First-principles data

Q: What does DFT (r2SCAN) give for YCoP (space group P-6m2)?
A: The energy above hull is 174 meV/atom, the cohesive energy is 5.15 eV/atom, the states at Fermi level is 0.65 per eV per atom, the unenhanced Sommerfeld coefficient is 4.56 mJ/(mol K²) and the density is 5.83 g/cm³.

Q: What does r2SCAN+rVV10 give for Ti2Se3S (space group No. 6)?
A: The energy above hull is 1 meV/atom, the cohesive energy is 4.86 eV/atom, the states at Fermi level is 0.13 per eV per atom, the unenhanced Sommerfeld coefficient is 1.80 mJ/(mol K²) and the density is 4.71 g/cm³.

Q: What does DFT (r2SCAN) give for Ba3Au5 (space group No. 63)?
A: The energy above hull is 0.0 meV/atom, the cohesive energy is 3.71 eV/atom, the states at Fermi level is 0.38 per eV per atom, the unenhanced Sommerfeld coefficient is 7.12 mJ/(mol K²), the density is 9.66 g/cm³ and the formation energy with spin-orbit coupling is -0.794 eV/atom.

Q: What does DFT (r2SCAN) give for SrLaNi2 (space group Amm2)?
A: The energy above hull is 115 meV/atom, the cohesive energy is 3.85 eV/atom, the states at Fermi level is 0.87 per eV per atom, the unenhanced Sommerfeld coefficient is 8.20 mJ/(mol K²) and the density is 5.68 g/cm³.

Q: What does DFT (r2SCAN) give for SrMgIn (space group No. 12)?
A: The energy above hull is 39 meV/atom, the cohesive energy is 2.36 eV/atom, the states at Fermi level is 0.54 per eV per atom, the unenhanced Sommerfeld coefficient is 3.84 mJ/(mol K²) and the density is 4.06 g/cm³.

In the lab, Fe3Al (ordered bcc, Fm-3m) shows a density of 6.67 g/cm³.
Q: What does DFT (r2SCAN) give for Fe3Al (space group No. 139)?
A: The energy above hull is 30 meV/atom, the cohesive energy is 4.55 eV/atom, the states at Fermi level is 0.53 per eV per atom, the unenhanced Sommerfeld coefficient is 5.00 mJ/(mol K²) and the density is 6.66 g/cm³.

Q: What does DFT (r2SCAN) give for Zr2V2C3 (space group No. 12)?
A: The energy above hull is 82 meV/atom, the cohesive energy is 6.96 eV/atom, the states at Fermi level is 0.45 per eV per atom, the unenhanced Sommerfeld coefficient is 7.42 mJ/(mol K²) and the density is 6.11 g/cm³.

Q: What does DFT (r2SCAN) give for Y6CoAl2 (space group No. 44)?
A: The energy above hull is 40 meV/atom, the cohesive energy is 4.30 eV/atom, the states at Fermi level is 0.49 per eV per atom, the unenhanced Sommerfeld coefficient is 10.44 mJ/(mol K²) and the density is 4.51 g/cm³.

Task: estimate the DFT (r2SCAN) result for Sc2TeSe (space group No. 187).
Answer: energy above hull 66 meV/atom, cohesive energy 4.76 eV/atom, states at Fermi level 0.59 per eV per atom, unenhanced Sommerfeld coefficient 5.52 mJ/(mol K²), density 5.33 g/cm³ and formation energy with spin-orbit coupling -1.539 eV/atom

Task: estimate the DFT (r2SCAN) result for NiCo2IrSe8 (space group No. 10).
Answer: energy above hull 15 meV/atom, cohesive energy 3.79 eV/atom, states at Fermi level 0.23 per eV per atom, unenhanced Sommerfeld coefficient 6.4 mJ/(mol K²), density 7.56 g/cm³ and formation energy with spin-orbit coupling -0.336 eV/atom

Task: estimate the DFT (r2SCAN) result for CoIrS4 (space group No. 14).
Answer: energy above hull 20 meV/atom, cohesive energy 4.41 eV/atom, states at Fermi level 0.10 per eV per atom, unenhanced Sommerfeld coefficient 1.44 mJ/(mol K²), density 7.02 g/cm³ and formation energy with spin-orbit coupling -0.466 eV/atom

Q: What does DFT (r2SCAN) give for YRuIrP2 (space group I-4m2)?
A: The energy above hull is 75 meV/atom, the cohesive energy is 5.93 eV/atom, the states at Fermi level is 0.32 per eV per atom, the unenhanced Sommerfeld coefficient is 3.80 mJ/(mol K²), the density is 9.52 g/cm³ and the formation energy with spin-orbit coupling is -1.058 eV/atom.

Q: What does DFT (r2SCAN) give for SrCa2Ga2Al2 (space group No. 166)?
A: The energy above hull is 82 meV/atom, the cohesive energy is 3.06 eV/atom, the states at Fermi level is 0.48 per eV per atom, the unenhanced Sommerfeld coefficient is 7.91 mJ/(mol K²) and the density is 3.30 g/cm³.

Task: estimate the DFT (r2SCAN) result for V2MoIn (space group P4/mmm).
Answer: energy above hull 67 meV/atom, cohesive energy 4.39 eV/atom, states at Fermi level 0.35 per eV per atom, unenhanced Sommerfeld coefficient 3.28 mJ/(mol K²) and density 8.12 g/cm³

Q: What does DFT (r2SCAN) give for Nb2VRu3 (space group No. 51)?
A: The energy above hull is 45 meV/atom, the cohesive energy is 6.35 eV/atom, the states at Fermi level is 0.68 per eV per atom, the unenhanced Sommerfeld coefficient is 9.66 mJ/(mol K²) and the density is 9.98 g/cm³.

Task: estimate the r2SCAN+rVV10 result for NiCoTe2 (space group No. 115).
Answer: energy above hull 107 meV/atom, cohesive energy 3.81 eV/atom, states at Fermi level 0.60 per eV per atom, unenhanced Sommerfeld coefficient 5.68 mJ/(mol K²), density 7.22 g/cm³ and formation energy with spin-orbit coupling -0.080 eV/atom

Task: estimate the DFT (r2SCAN) result for Y6NiSe3S2 (space group No. 12).
Answer: energy above hull 0.0 meV/atom, cohesive energy 5.44 eV/atom, states at Fermi level 0.29 per eV per atom, unenhanced Sommerfeld coefficient 8.3 mJ/(mol K²) and density 5.37 g/cm³

Q: What does DFT (r2SCAN) give for CaAg5Al2 (space group Immm)?
A: The energy above hull is 99 meV/atom, the cohesive energy is 3.06 eV/atom, the states at Fermi level is 0.38 per eV per atom, the unenhanced Sommerfeld coefficient is 7.28 mJ/(mol K²) and the density is 6.70 g/cm³.

Q: What does DFT (r2SCAN) give for Y3Ni3In (space group No. 63)?
A: The energy above hull is 53 meV/atom, the cohesive energy is 4.54 eV/atom, the states at Fermi level is 0.74 per eV per atom, the unenhanced Sommerfeld coefficient is 12.25 mJ/(mol K²) and the density is 6.61 g/cm³.

Q: What does DFT (r2SCAN) give for Mg2PtAg (space group Pmmm)?
A: The energy above hull is 25 meV/atom, the cohesive energy is 3.55 eV/atom, the states at Fermi level is 0.30 per eV per atom, the unenhanced Sommerfeld coefficient is 2.84 mJ/(mol K²), the density is 8.70 g/cm³ and the formation energy with spin-orbit coupling is -0.537 eV/atom.

Q: What does r2SCAN+U give for SrCaMnRuO6 (space group No. 4)?
A: The energy above hull is 19 meV/atom, the states at Fermi level is 0.09 per eV per atom, the unenhanced Sommerfeld coefficient is 2.2 mJ/(mol K²) and the density is 5.44 g/cm³.

Q: What does DFT (r2SCAN) give for Zr3TiCu2 (space group No. 99)?
A: The energy above hull is 15 meV/atom, the cohesive energy is 5.03 eV/atom, the states at Fermi level is 0.54 per eV per atom, the unenhanced Sommerfeld coefficient is 7.62 mJ/(mol K²) and the density is 6.80 g/cm³.

Task: estimate the DFT (r2SCAN) result for Ba2PtAg (space group No. 11).
Answer: energy above hull 23 meV/atom, cohesive energy 3.74 eV/atom, states at Fermi level 0.56 per eV per atom, unenhanced Sommerfeld coefficient 5.24 mJ/(mol K²), density 7.39 g/cm³ and formation energy with spin-orbit coupling -0.548 eV/atom

Q: What does DFT (r2SCAN) give for NiZnAs (space group No. 216)?
A: The energy above hull is 8 meV/atom, the cohesive energy is 3.25 eV/atom, the states at Fermi level is 0.45 per eV per atom, the unenhanced Sommerfeld coefficient is 3.18 mJ/(mol K²) and the density is 7.47 g/cm³.